DFT results

Ca4Sn2S3O5 (Pm)
functional: DFT-PBEsol
unit-cell volume (14 atoms): 241.2 Å³

TaWSi2C4 (P3m1, no. 156)
functional: DFT-HSE06
conventional cell volume: 94.17 Å³
number of atoms in the cell: 8

LiMn4AsSe3 (Cm, no. 8)
functional: DFT-r2SCAN
unit-cell volume: 430.9 Å³
number of formula units Z: 2
volume per atom: 23.94 Å³

MgTi2Rh3 (P4/mmm, no. 123)
functional: DFT-r2SCAN
volume of the conventional unit cell: 88.92 Å³
number of atoms in the cell: 6

B2 YAu (Pm-3m, no. 221)
functional: HSEsol
cell volume V (2 atoms): 45.02 Å³
volume per atom: 22.51 Å³

Sc2SbTe (P4/mmm, no. 123)
functional: DFT-HSE06
unit-cell volume (Z = 1): 100.3 Å³

HfN (P-6m2, no. 187)
functional: DFT-r2SCAN
unit cell volume: 23.93 Å³
number of formula units Z: 1

HgIn4As4Se (R3m, no. 160)
functional: DFT-r2SCAN
volume of the conventional unit cell (hexagonal axes): 861.4 Å³
number of atoms in the cell: 30

tetradymite-type Sb2SeTe2
functional: PET-OMAD-S+D3(BJ) (machine-learned potential)
cell volume (hexagonal axes): 420.1 Å³
number of atoms in the cell: 15
volume per atom: 28.01 Å³

Y2PtAu (Amm2, no. 38)
functional: DFT (LDA)
unit-cell volume: 173.0 Å³
number of atoms in the cell: 8

MgHfAsP (P2/m, no. 10)
functional: DFT-HSE06
unit cell volume (Z = 2): 157.0 Å³

LiSb3O4I2 (Amm2, no. 38)
functional: SevenNet-l3i5+D3(BJ) (machine-learned potential)
volume of the unit cell: 377.5 Å³
number of formula units Z: 2

Pd5PtGe3 (Amm2, no. 38)
functional: DFT-HSE06
cell volume V: 270.1 Å³
number of atoms in the cell: 18
volume per atom: 15.00 Å³

NaInBi (P1, no. 1)
functional: DFT (LDA)
unit cell volume (Z = 2): 181.2 Å³
volume per atom: 30.21 Å³

GaNbTe (P4/nmm, no. 129)
functional: DFT-r2SCAN
cell volume V: 129.5 Å³
number of formula units Z: 2

BaNb8O14 (P-3m1, no. 164)
functional: DFT-r2SCAN
unit cell volume (Z = 1): 284.1 Å³

Mn2FePb (P4/mmm, no. 123)
functional: BEEF-vdW
unit cell volume (4 atoms): 62.85 Å³
volume per atom: 15.71 Å³

In3GaP3As (Pm)
functional: DFT-PBEsol
unit cell volume: 197.0 Å³
number of formula units Z: 1

Sn9Si (R3m, no. 160)
functional: DFT-PBEsol
unit cell volume (hexagonal axes): 998.9 Å³
number of formula units Z: 3

CoPd2 (Pnma, no. 62)
functional: DFT-PBEsol
unit-cell volume (12 atoms): 160.5 Å³

Cs2Ge2Cl3Br3 (Cm, no. 8)
functional: DFT-PBE
unit cell volume: 716.7 Å³
number of atoms in the cell: 20

ZrTi3Te8 (R-3m, no. 166)
functional: rVV10
volume of the unit cell (hexagonal axes, 36 atoms): 1070 Å³

Cd2HgSSe2 (P3m1, no. 156)
functional: PET-OMat-S (machine-learned potential)
volume of the conventional unit cell: 173.4 Å³
number of atoms in the cell: 6

NaZnAs (P4/nmm, no. 129)
functional: DFT-r2SCAN
cell volume (Z = 2): 121.0 Å³